First-principles data

Calculations on the (010) facet of Ga$_3$Al$_2$N$_2$P$_3$ (Cm) (slab thickness = 5.3 Å) with HSE06 yield a calculated energy gap of 1.53 eV.